DFT results

## La2ScMg3 (space group P4/mmm)
r²SCAN results
magnon band width: 253 meV